Calculated properties

Compound, Space group, Theory, Calculated energy band gap [eV]
Ge2 Hf1 O8 Pb1, No. 47, HSE06, 2.14